DFT (r2SCAN) gives intermetallic PdPt$_{2}$ in I4/mmm a Pd magnetic moment of 0.36 μ_B and a Pt magnetic moment of 0.36 μ_B.